orthorhombic CaCu5Si2 (calcium copper silicide) (Immm, #71); DFT (r2SCAN); lightness (L*) 82; color coordinate a* 1; b* value 21; colour coordinate C* (CIELAB) 21
cubic Ba-Zn compound Ba4Zn (Pm-3m, #221); DFT (r2SCAN); lightness (L*) 80; color coordinate a* -8; b* value 6; colour coordinate C* (CIELAB) 10
Mg4FeRh5 (P4/mmm); DFT (r2SCAN); lightness (L*) 79; color coordinate a* 1; b* value 0.00; colour coordinate C* (CIELAB) 1
hexagonal Sr-Ga-Al-Sn compound Sr5Ga2Al3Sn (P-6m2, #187); DFT (r2SCAN); lightness (L*) 77; color coordinate a* -1; b* value 2; colour coordinate C* (CIELAB) 2
tetragonal Sr-Cu-Zn compound SrCu2Zn2 (I4/mmm, #139); DFT (r2SCAN); lightness (L*) 91; color coordinate a* -3; b* value 10; colour coordinate C* (CIELAB) 10
monoclinic Ca-Ir-Ga compound Ca2IrGa2 (C2/c, #15); DFT (r2SCAN); lightness (L*) 75; color coordinate a* 2; b* value 5; colour coordinate C* (CIELAB) 5
tetragonal Ag4SeF3 (I4/mmm, #139); DFT (r2SCAN); lightness (L*) 41; color coordinate a* 5; b* value -8; colour coordinate C* (CIELAB) 9
cubic Ba2FeInO6 (barium iron indium oxide) (Fm-3m, #225); r²SCAN+U; lightness (L*) 44; color coordinate a* 1; b* value -20; colour coordinate C* (CIELAB) 20
tetragonal Ba-Al-Sn compound BaAlSn3 (I4mm, #107); DFT (r2SCAN); lightness (L*) 81; color coordinate a* 0.00; b* value -4; colour coordinate C* (CIELAB) 4
tetragonal BaNb2As2 (barium niobium arsenide) (I4/mmm, #139); DFT (r2SCAN); lightness (L*) 69; color coordinate a* -1; b* value -8; colour coordinate C* (CIELAB) 8
monoclinic Ba2ZnGe2 (barium zinc germanide) (C2/m, #12); DFT (r2SCAN); lightness (L*) 71; color coordinate a* 1; b* value -3; colour coordinate C* (CIELAB) 3
YFeNi4 (Cmmm); DFT (r2SCAN); lightness (L*) 81; color coordinate a* 1; b* value 0.00; colour coordinate C* (CIELAB) 1
tetragonal Ba-Mg-Rh-Al compound BaMgRhAl2 (P4/mmm, #123); DFT (r2SCAN); lightness (L*) 72; color coordinate a* 0.00; b* value -5; colour coordinate C* (CIELAB) 5
Mg3AlSn2 (Cmmm); DFT (r2SCAN); lightness (L*) 90; color coordinate a* 0.00; b* value 1; colour coordinate C* (CIELAB) 1
rhombohedral Ca-Au-Zn compound Ca2Au6Zn3 (R-3c, #167); DFT (r2SCAN); lightness (L*) 86; color coordinate a* -3; b* value 2; colour coordinate C* (CIELAB) 3
hexagonal CaNi3B2 (calcium nickel boride) (P6_422, #181); DFT (r2SCAN); lightness (L*) 78; color coordinate a* -2; b* value 9; colour coordinate C* (CIELAB) 9
orthorhombic Sc-Rh-Zn compound Sc4RhZn3 (Pmmm, #47); DFT (r2SCAN); lightness (L*) 74; color coordinate a* 3; b* value 4; colour coordinate C* (CIELAB) 5
Sm2Pd2Pb (P4/mbm); DFT (r2SCAN); lightness (L*) 74; color coordinate a* 3; b* value -5; colour coordinate C* (CIELAB) 6
SrPtCuGe2 (I-4m2); DFT (r2SCAN); lightness (L*) 67; color coordinate a* 14; b* value -3; colour coordinate C* (CIELAB) 14
cubic Ho-In compound HoIn (Pm-3m, #221); DFT (r2SCAN); lightness (L*) 82; color coordinate a* 1; b* value -2; colour coordinate C* (CIELAB) 2
monoclinic La-Ni-Pt compound La2NiPt (P2_1/m, #11); DFT (r2SCAN); lightness (L*) 78; color coordinate a* 1; b* value 0.00; colour coordinate C* (CIELAB) 1
orthorhombic Hf2Rh5As (hafnium rhodium arsenide) (Pbam, #55); DFT (r2SCAN); lightness (L*) 78; color coordinate a* -1; b* value 1; colour coordinate C* (CIELAB) 2
EuGe (Cmcm); DFT (r2SCAN); lightness (L*) 67; color coordinate a* 0.00; b* value -5; colour coordinate C* (CIELAB) 5
rhombohedral CaPb2As2 (calcium lead arsenide) (R-3m, #166); r²SCAN+rVV10; lightness (L*) 72; color coordinate a* 0.00; b* value -5; colour coordinate C* (CIELAB) 5